DFT results

BiTaO4 (Pnna) by r²SCAN -> minimum matching area on Ge(001) within 2% lattice mismatch 225 Å², in-plane strain for the best simple epitaxial match to the germanium (001) substrate 3.9 %